AgZn7 [Fm-3m] by r2SCAN, harmonic, at constant volume → harmonic heat capacity at 298 K by r2SCAN 193.6 J/(mol K)